r²SCAN+rVV10 run on Hg2CdS2Se [#5] finished: unit cell volume = 291.4 Å³, number of formula units Z = 2
r²SCANh run on Na3VS2Se2 [Fmm2] finished: unit cell volume (32 atoms) = 743.9 Å³
r²SCAN+rVV10 run on Cs3IF2 [Immm] finished: unit cell volume (12 atoms) = 437.3 Å³
r²SCAN+D4 run on brown phase CuNd2BaO5 finished: unit cell volume = 261.2 Å³, number of formula units Z = 2
r2SCAN run on Nb3TaHf2N6 [#155] finished: unit cell volume (hexagonal axes) = 393.8 Å³, number of formula units Z = 3, volume per atom = 10.94 Å³
PBE+D3(BJ) run on Hg4TeSe3 [#215] finished: unit cell volume (8 atoms) = 247.7 Å³
PET-MAD-S 1.6 (machine-learned potential) run on PdCd [Pm-3m] finished: unit cell volume (Z = 1) = 33.59 Å³
MACE-MPA-0 (machine-learned potential) run on Ni2B [#140] finished: unit cell volume (12 atoms) = 105.9 Å³
GFN1-xTB (tight binding) run on Ge2Si2C [#44] finished: unit cell volume (Z = 4) = 368.2 Å³, volume per atom = 18.41 Å³
r²SCAN+rVV10 run on CaFe2O4-type In2SrO4 finished: unit cell volume = 368.3 Å³, number of atoms in the cell = 28
LDA run on CrIn [P4/nmm] (remark: not the ground state; doubtful) finished: unit cell volume (Z = 2) = 65.08 Å³
r2SCAN run on Ag3LaZr2 [P4/mmm] finished: unit cell volume (Z = 1) = 134.4 Å³
HSE06 run on MgAs2O6 [#162] finished: unit cell volume (Z = 1) = 89.38 Å³
PBEsol run on In8P3Sb5 [#156] finished: unit cell volume = 496.3 Å³, number of formula units Z = 1
PBEsol run on Al3NiCoRh [#99] finished: unit cell volume = 72.51 Å³, number of formula units Z = 1, volume per atom = 12.08 Å³
PET-OMat-S (machine-learned potential) run on InScN2 [#164] finished: unit cell volume = 147.3 Å³, number of formula units Z = 3, volume per atom = 12.27 Å³